According to r2SCAN+U, spinel zinc cobaltite has an energy separation between the two highest valence bands of 0.00 eV. According to r2SCAN+rVV10, ZnS2O6F2 (P-3) has an energy separation between the two highest valence bands of 0.02 eV. According to r2SCAN+rVV10, LaNaSe4 (P4/nbm) has an energy separation between the two highest valence bands of 0.35 eV. At the r2SCAN+rVV10 level, C9H7NO4 (P21) shows an energy separation between the two highest valence bands of 0.00 eV.